Crystal; Method; Interfacial energy [J m-2]
TaV2 on O-terminated diamond(110); r2SCAN meta-GGA; -7.94